Calculated properties

CoLa4LiO8 [Cmmm] | r²SCAN + SOC | orbital moment μ_L of Co for spins parallel to the c axis: 0.083 Bohr magnetons
Pt2RhCo [P4/mmm] | r²SCAN + SOC | orbital moment μ_L of Co for spins parallel to the c axis: 0.101 Bohr magnetons | orbital moment μ_L of Rh for spins parallel to the c axis: 0.041 Bohr magnetons | m_orb(Pt) for M ∥ a: 0.041 Bohr magnetons
VTaO4 [P2/c] | r²SCAN + SOC | μ_orb of V (spins ∥ b): -0.040 Bohr magnetons
CuMgF6 [R-3] | r²SCAN + SOC | orbital moment of Cu with magnetisation in the [1 −0.03 0.27] direction: 0.012 Bohr magnetons | orbital moment of Cu with magnetisation in the [0.11 1 0.21] direction: 0.041 Bohr magnetons